Crystal	Symmetry	Theory	Unscreened free-carrier plasma energy ħω_p [eV]	Smallest principal Drude plasma energy ħω_p [eV]	Lowest-energy plasmon [eV]	Q_LSP (−ε′/ε″) at 633 nm	Solar energy absorption of an opaque layer [%]	Visible light transmittance of a 10 nm film [%]
Ca5In2Ga2	Cmce, orthorhombic	r2SCAN	2.73	2.21	11.16	0.16	40	31